{"compound": "CuSi2P3", "space_group": "Imm2", "system": "at 9 GPa", "method": "DFT (PBEsol)", "softest optical mode frequency at q = 0 (negative if unstable) [cm⁻¹]": 60.32, "lattice thermal conductivity at room temperature, averaged over x, y and z [W/m-K]": 21.86, "Tr(κL)/3 at room temperature with zero isotopic mass variance [W/m-K]": 22.22}
{"compound": "2H β-gallium(II) selenide", "system": "+0.75% [1-100] uniaxial strain", "method": "rVV10", "softest optical mode frequency at q = 0 (negative if unstable) [cm⁻¹]": 17.38}
{"compound": "CaMg2La", "space_group": "Fm-3m, cubic", "method": "DFT (r2SCAN)", "softest optical mode frequency at q = 0 (negative if unstable) [cm⁻¹]": 140.0}
{"compound": "Cd3HgSe2STe", "space_group": "Cm", "method": "SG4", "softest optical mode frequency at q = 0 (negative if unstable) [cm⁻¹]": 18.52}
{"compound": "ScAlO3 (scandium orthoaluminate)", "space_group": "Pm-3m, cubic", "method": "DFT (PBEsol)", "softest optical mode frequency at q = 0 (negative if unstable) [cm⁻¹]": -264.7}
{"compound": "La5ScIn2N2", "space_group": "I4/mmm, tetragonal", "method": "DFT (r2SCAN)", "softest optical mode frequency at q = 0 (negative if unstable) [cm⁻¹]": 36.54}
{"compound": "CdAl2SiN4", "space_group": "I-42m, tetragonal", "system": "at 10 GPa", "method": "DFT (PBEsol)", "softest optical mode frequency at q = 0 (negative if unstable) [cm⁻¹]": 184.6}
{"compound": "Ba4MgTe5", "space_group": "R-3m, rhombohedral", "method": "DFT (r2SCAN)", "softest optical mode frequency at q = 0 (negative if unstable) [cm⁻¹]": 32.39, "one-third of the trace of the high-frequency dielectric tensor": 5.834, "zero-frequency electronic refractive index (directional average)": 2.415, "birefringence n∥ − n⊥ relative to the optic axis": 0.003}